Computed values

NiS<sub>6</sub>Ta<sub>2</sub> (space group C2/m) / r2SCAN+rVV10 / real permittivity ε′ at 633 nm: 11 / absorptive part ε<sub>2</sub> of the complex permittivity for 633 nm light: 5.8
alpha-lithium orthoborate, Co on the Li site, site 4e at 0.01 0.23 0.48, in the growth that favours it most / r2SCAN with HSE06 band edges / formation energy E<sub>f</sub> of the defect with charge +3 for a Fermi level at the top of the valence band: -2.10 eV / formation energy E<sub>f</sub> of the defect with charge +2 for a Fermi level at the top of the valence band: -2.58 eV / formation energy E<sub>f</sub> of the defect with charge +1 for a Fermi level at the top of the valence band: -1.85 eV / formation energy E<sub>f</sub> of the defect with charge 0 for a Fermi level at the top of the valence band: 1.89 eV / formation energy E<sub>f</sub> of the defect with charge -1 for a Fermi level at the top of the valence band: 7.46 eV / formation energy E<sub>f</sub> of the defect with charge -2 for a Fermi level at the top of the valence band: 14.10 eV
TaNbC2 (space group R3m) / r2SCAN-L / near-Fermi-level density of states (DOS, window half-width ≈ 0.4 eV): 0.132 states/eV per atom
CrO<sub>12</sub>Rb<sub>2</sub>Te<sub>3</sub> (space group R-3m) / r2SCAN / principal component of the electric field gradient at the rubidium site: 0.59 ×10²¹ V/m² / η<sub>Q</sub>(Rb): 0.36 / Rb NQCC (absolute value): 1.90 MHz / highest NQR transition frequency for Rb: 0.971 MHz / principal component of the electric field gradient at the chromium site: -7.16 ×10²¹ V/m² / η<sub>Q</sub>(Cr): 0.74
In<sub>2</sub>Sc<sub>3</sub> (space group R-3m) / r2SCAN / DOS at the Fermi level: 0.86 per eV per atom
GdGe2KO6 (space group C2/c) / r2SCAN / 4s-projected electron count per Ge site in the occupied bands: 0.6 / barycentre of the filled part of the Ge 4s band referenced to the valence band edge E<sub>v</sub>: -6.93 eV / 4p-projected electron count per Ge site in the occupied bands: 1.0 / barycentre of the filled part of the Ge 4p band referenced to the valence band edge E<sub>v</sub>: -3.64 eV / 2p-projected electron count per O site in the occupied bands: 5.0 / barycentre of the filled part of the O 2p band referenced to the valence band edge E<sub>v</sub>: -1.86 eV
Al<sub>10</sub>O<sub>19</sub>Si<sub>2</sub> (space group Pm) / r2SCAN / Frohlich constant for electrons: 2.21 / e⁻ polaron binding energy: 208 meV / Fröhlich α (holes): 17.6 / average ħω_LO: 92 meV
strontium metavanadate (space group C222), p-type conduction / r2SCAN + SOC (remark: The holes are so heavy that they may hop rather than move in bands, which the calculation assumes) / Seebeck coefficient S at T = 900 K and doping concentration 1e+18 cm⁻³: 835 μV K⁻¹ / Seebeck coefficient S at T = 900 K and doping concentration 1e+19 cm⁻³: 637 μV K⁻¹ / Seebeck coefficient S at T = 900 K and doping concentration 1e+20 cm⁻³: 439 μV K⁻¹ / Seebeck coefficient S at T = 900 K and doping concentration 1e+21 cm⁻³: 242 μV K⁻¹